Calculated properties

A sheet of CuAsF5 in C2/c (1 layer) was studied in r²SCAN+D4 (remark: not the ground state), where its cleavage energy equals 0.28 J/m². A 2D form of SrBi$_{2}$O$_{4}$ in R$\bar{3}$m, no. 166 (number of layers: 2) was studied in rVV10, where its cleavage energy equals 0.39 J/m². A sheet of α-ZrNCl in Pmmn (2 layers) was studied in rVV10, where its cleavage energy equals 0.28 J/m². A 2D form of Sb$_{2}$STe$_{2}$ in R$\bar{3}$m, no. 166 (number of layers: 2) was studied in rVV10, where its cleavage energy equals 0.43 J/m².